We ran a learned potential, harmonic, at constant volume, without any electrons' part, on a structure that the potential relaxed and DFT didn't on NbSbO<sub>4</sub> [Pc] and found that its harmonic heat capacity at 298 K by a learned potential is 115.8 J/(mol K).
When YCu<sub>3</sub>Ge<sub>2</sub> [P4/nmm] is calculated with PET-MAD, harmonic, at constant volume, on a structure that the potential relaxed and DFT didn't, the harmonic heat capacity at 298 K by a learned potential is 141.6 J/(mol K).
When Ta<sub>3</sub>O<sub>4</sub>N [P6<sub>3</sub>/m] is calculated with PET-MAD, harmonic, at constant volume, on a structure that the potential relaxed and DFT didn't, the harmonic heat capacity at 298 K by a learned potential is 149.6 J/(mol K).
We ran a learned potential, harmonic, at constant volume, without any electrons' part, on a structure that the potential relaxed and DFT didn't on LaMgNi<sub>2</sub>Ge<sub>2</sub> [P-3m1] and found that its harmonic heat capacity at 298 K by a learned potential is 140.4 J/(mol K).
When Mg3AgSb3 [Cm] is calculated with PET-MAD, harmonic, at constant volume, on a structure that the potential relaxed and DFT didn't, the harmonic heat capacity at 298 K by a learned potential is 167.3 J/(mol K).
We ran PET-MAD, harmonic, at constant volume, on a structure that the potential relaxed and DFT didn't on VCuSi [P4/nmm] and found that its harmonic heat capacity at 298 K by a learned potential is 65.4 J/(mol K).
We ran a learned potential, harmonic, at constant volume, without any electrons' part, on a structure that the potential relaxed and DFT didn't on Hf<sub>2</sub>(CN<sub>2</sub>)N<sub>2</sub> [P-3m1] and found that its harmonic heat capacity at 298 K by a learned potential is 118.3 J/(mol K).
We ran PET-OMat, harmonic, at constant volume, on a structure that the potential relaxed and DFT didn't on BaAu<sub>2</sub>NbS<sub>4</sub> [Cm] and found that its harmonic heat capacity at 298 K by a learned potential is 183.2 J/(mol K).
When MgAu<sub>2</sub>S<sub>2</sub> [P4<sub>1</sub>2<sub>1</sub>2] is calculated with PET-MAD, harmonic, at constant volume, on a structure that the potential relaxed and DFT didn't, the harmonic heat capacity at 298 K by a learned potential is 113.0 J/(mol K).
When Mg<sub>3</sub>SbP [P6<sub>3</sub>cm] is calculated with PET-MAD, harmonic, at constant volume, on a structure that the potential relaxed and DFT didn't, the harmonic heat capacity at 298 K by a learned potential is 114.0 J/(mol K).
We ran a learned potential, harmonic, at constant volume, without any electrons' part, on a structure that the potential relaxed and DFT didn't on TlLaO<sub>3</sub> [R-3] and found that its harmonic heat capacity at 298 K by a learned potential is 107.0 J/(mol K).
We ran a learned potential, harmonic, at constant volume, without any electrons' part, on a structure that the potential relaxed and DFT didn't on SbTeSe<sub>4</sub> [P2/m] and found that its harmonic heat capacity at 298 K by a learned potential is 145.8 J/(mol K).
We ran PET-MAD, harmonic, at constant volume, on a structure that the potential relaxed and DFT didn't on IrAg [P4/nmm] and found that its harmonic heat capacity at 298 K by a learned potential is 48.4 J/(mol K).
When Cu6InP3 [Pmm2] is calculated with PET-MAD, harmonic, at constant volume, on a structure that the potential relaxed and DFT didn't, the harmonic heat capacity at 298 K by a learned potential is 231 J/(mol K).
We ran a learned potential, harmonic, at constant volume, without any electrons' part, on a structure that the potential relaxed and DFT didn't on BaLaSn [I4/mmm] and found that its harmonic heat capacity at 298 K by a learned potential is 73.8 J/(mol K).
When In<sub>3</sub>AsS<sub>2</sub> [Pmn2<sub>1</sub>] is calculated with a learned potential, harmonic, at constant volume, on a structure that the potential relaxed and DFT didn't, the harmonic heat capacity at 298 K by a learned potential is 139.2 J/(mol K).
When Ni<sub>2</sub>WAl [P-1] is calculated with PET-MAD, harmonic, at constant volume, on a structure that the potential relaxed and DFT didn't, the harmonic heat capacity at 298 K by a learned potential is 91.2 J/(mol K).
When Si<sub>5</sub>As<sub>6</sub>H<sub>2</sub> [I-43m] is calculated with a learned potential, harmonic, at constant volume, on a structure that the potential relaxed and DFT didn't, the harmonic heat capacity at 298 K by a learned potential is 256 J/(mol K).
When NiSc<sub>2</sub>Se<sub>5</sub> [Cm] is calculated with PET-OMat, harmonic, at constant volume, on a structure that the potential relaxed and DFT didn't, the harmonic heat capacity at 298 K by a learned potential is 188.8 J/(mol K).
When CuIn<sub>2</sub>Si<sub>2</sub>N<sub>5</sub> [Cmc2<sub>1</sub>] is calculated with PET-MAD, harmonic, at constant volume, on a structure that the potential relaxed and DFT didn't, the harmonic heat capacity at 298 K by a learned potential is 168 J/(mol K).
When La<sub>5</sub>Bi<sub>3</sub>Al<sub>8</sub>O<sub>24</sub> [R3] is calculated with a learned potential, harmonic, at constant volume, on a structure that the potential relaxed and DFT didn't, the harmonic heat capacity at 298 K by a learned potential is 744 J/(mol K).
When 3R-LaCuO<sub>2</sub> is calculated with a learned potential, harmonic, at constant volume, on a structure that the potential relaxed and DFT didn't, the harmonic heat capacity at 298 K by a learned potential is 83.2 J/(mol K).
When ZrTa<sub>2</sub>Ge<sub>3</sub> [P2<sub>1</sub>/c] is calculated with PET-MAD, harmonic, at constant volume, on a structure that the potential relaxed and DFT didn't, the harmonic heat capacity at 298 K by a learned potential is 141.6 J/(mol K).
When AlVO<sub>3</sub> [R-3] is calculated with a learned potential, harmonic, at constant volume, without any electrons' part, on a structure that the potential relaxed and DFT didn't, the harmonic heat capacity at 298 K by a learned potential is 86.5 J/(mol K).